1. PtS(101) on a CaF2(111) substrate: r²SCAN+rVV10 work of separation (WoS) 0.60 J m⁻², shortest interatomic distance across the interface 2.07 Å, interfacial dipole 0.98 eV
2. R-3m RbLaO2(10-14) on I-42d CuGaSe2(110): r²SCAN+rVV10 work of separation (WoS) 0.656 J m⁻², shortest interatomic distance across the interface 1.81 Å, interfacial dipole -2.21 eV
3. NiSi3P4(102) on a tetragonal GeO2(100) substrate: r²SCAN+rVV10 work of separation (WoS) 0.76 J m⁻², shortest interatomic distance across the interface 1.68 Å, interfacial dipole -0.61 eV
4. SrP(10-10) on a BaSnO3(110) substrate: r²SCAN+rVV10 work of separation (WoS) 2.08 J m⁻², shortest interatomic distance across the interface 1.67 Å, interfacial dipole -1.81 eV
5. hexagonal C(0001) on a K3OI(100) substrate: r²SCAN+rVV10 (remark: this method failed a lab check: work of separation) work of separation (WoS) 0.401 J m⁻²
6. Au(111) on an YF3(010) substrate: r²SCAN+rVV10 (remark: this method failed a lab check: work of separation) work of separation (WoS) 0.382 J m⁻²
7. P6/mmm YB2(11-20) on Pm-3m BaMoO3(100): r²SCAN+rVV10 work of separation (WoS) 2.35 J m⁻², shortest interatomic distance across the interface 2.17 Å, contact potential -0.211 eV
8. Pnma GeSe(001) on Fm-3m CeO2(110): r²SCAN+rVV10 work of separation (WoS) 0.736 J m⁻², shortest interatomic distance across the interface 1.74 Å, interfacial dipole 0.238 eV